Calculated properties

Ru3Ta7O20 (space group Cmmm)
functional: r2SCAN
density: 9.08 g/cm³
energy above competing phases: 124 meV/atom
cohesive energy: 6.93 eV/atom
states at Fermi level: 0.08 per eV per atom